Computed values

| Formula | Space group | System | Functional | Remark | Result |
|---|---|---|---|---|---|
| SrSi₇P₁₀ | #1 | strontium-site vacancy | r2SCAN with HSE06 band edges | further charges may be stable | number of unpaired electrons in the +2 charge state 0.00; number of unpaired electrons in the -1 charge state 1; number of unpaired electrons in the -2 charge state 0.00 |
| BeZnSn₂As₄ | #82 | beryllium-site vacancy | r2SCAN with HSE06 band edges | - | number of unpaired electrons in the +1 charge state 1; number of unpaired electrons in the 0 charge state 0.00; number of unpaired electrons in the -2 charge state 0.00 |
| sulvanite Cu₃VS₄ | #215 | sulfur-site nitrogen | r2SCAN with HSE06 band edges | further charges may be stable | number of unpaired electrons in the 0 charge state 1; number of unpaired electrons in the -1 charge state 0.00 |
| rutile titanium dioxide | #136 | oxygen-site silicon | r2SCAN with HSE06 band edges | further charges may be stable | number of unpaired electrons in the +4 charge state 0.00; number of unpaired electrons in the +3 charge state 1 |
| Mg₃WN₄ | #31 | tungsten-on-magnesium antisite, Wyckoff site 4b, x = 0.25, y = 0.33, z = 0.5 | r2SCAN with HSE06 band edges | - | number of unpaired electrons in the +4 charge state 0.00; number of unpaired electrons in the +3 charge state 1; number of unpaired electrons in the +2 charge state 2; number of unpaired electrons in the +1 charge state 1; number of unpaired electrons in the 0 charge state 0.00; number of unpaired electrons in the -1 charge state 1 |
| Ti3W(PO4)6 | R3 | O vacancy, site 9b at 0.02 0.82 0.05 | r2SCAN with HSE06 band edges | further charges may be stable | number of unpaired electrons in the +2 charge state 0.00; number of unpaired electrons in the +1 charge state 1; number of unpaired electrons in the 0 charge state 0.00 |
| orthorhombic scandium molybdate | - | oxygen-site chlorine, 8d site (0.17, 0.36, 0.2) | r2SCAN with HSE06 band edges | further charges may be stable | number of unpaired electrons in the +1 charge state 0.00; number of unpaired electrons in the 0 charge state 1 |
| FeSbSe | #14 | iron-site vacancy | r2SCAN with HSE06 band edges | - | number of unpaired electrons in the +1 charge state 1 |
| orthorhombic perovskite barium titanate | - | oxygen-site chlorine, atomic position 4e: 0.5, 0.24, 0.27 | r2SCAN with HSE06 band edges | further charges may be stable; By its imaginary polar vibration the perfect crystal would distort at 0 K, and these numbers are for the undistorted form | number of unpaired electrons in the +1 charge state 0.00; number of unpaired electrons in the 0 charge state 1 |
| Rb₂MoO₂F₄ | #40 | oxygen-on-fluorine antisite, Wyckoff site 4b, x = 0.25, y = 0.02, z = 0.46 | r2SCAN with HSE06 band edges | further charges may be stable | number of unpaired electrons in the +1 charge state 0.00; number of unpaired electrons in the 0 charge state 1; number of unpaired electrons in the -1 charge state 0.00 |